{"compound": "corundum-type Nb2Mg4O9", "method": "r²SCAN", "single-particle level of the hole polaron measured from the VBM [eV]": 2.19, "hole self-trapping energy [eV]": 0.83, "STH level depth on oxygen [eV]": 2.19}
{"compound": "Ba2SiTe4", "space_group": "No. 11", "method": "r²SCAN", "single-particle level of the hole polaron measured from the VBM [eV]": 0.96, "hole self-trapping energy [eV]": 0.167}